DFT results

rhombohedral ordered GeTe0.25Se0.75 in R3m by r2SCAN+rVV10 -> thermal pressure at 300 K (a) 2.1 MPa/K, thermal pressure at 300 K (b) 2.1 MPa/K, thermal pressure at 300 K (c) 0.91 MPa/K
delta-Sb2Te by r2SCAN+rVV10 -> thermal pressure at 300 K (a) 1.6 MPa/K, thermal pressure at 300 K (b) 1.6 MPa/K, thermal pressure at 300 K (c) 1.3 MPa/K
orthorhombic YNiIn2 in Cmcm by r²SCAN -> thermal pressure at 300 K (a) 3.8 MPa/K, thermal pressure at 300 K (b) 3.1 MPa/K, thermal pressure at 300 K (c) 3.8 MPa/K
tetragonal tetrapalladium sulfide in P-42_1c by r²SCAN -> thermal pressure at 300 K (a) 7.0 MPa/K, thermal pressure at 300 K (b) 7.0 MPa/K, thermal pressure at 300 K (c) 7.4 MPa/K
scheelite strontium tungstate in I4_1/a by r²SCAN -> thermal pressure at 300 K (a) 2.4 MPa/K, thermal pressure at 300 K (b) 2.4 MPa/K, thermal pressure at 300 K (c) 2.7 MPa/K